First-principles data

1. strontium orthogermanate [P21/c, monoclinic], temperature: 300: Boltzmann equation in PBEsol average lattice thermal conductivity at 300 K from the Boltzmann transport equation (PBEsol) 1.81 W/mK, lowest directional κL at 300 K from the PBEsol phonon Boltzmann transport equation 1.54 W/mK, κL,max/κL,min at 300 K from the PBEsol phonon BTE 1.46, mean relative phonon linewidth at 300 K (BTE, PBEsol) 3.86 %, relative contribution of phonon coherences to the lattice thermal conductivity at 300 K (BTE, PBEsol) 26.72 %
2. Cs5SnP3 [P21/c], temperature: 300: Boltzmann equation in PBEsol average lattice thermal conductivity at 300 K from the Boltzmann transport equation (PBEsol) 0.20 W/mK, lowest directional κL at 300 K from the PBEsol phonon Boltzmann transport equation 0.18 W/mK, κL,max/κL,min at 300 K from the PBEsol phonon BTE 1.21, mean relative phonon linewidth at 300 K (BTE, PBEsol) 7.73 %, relative contribution of phonon coherences to the lattice thermal conductivity at 300 K (BTE, PBEsol) 66.61 %